DFT results

Calculations on rhombohedral CdSe (cadmium(II) selenide) (space group R3m, No. 160) with r2SCAN+rVV10 and r2SCAN (remark: signs depend on the cell's orientation) yield a piezoelectric stress coefficient e15 of -0.14 C/m2, a piezoelectric stress coefficient e22 of 0.06 C/m2, a piezoelectric stress coefficient e31 of -0.17 C/m2 and a piezoelectric stress coefficient e33 of 0.30 C/m2.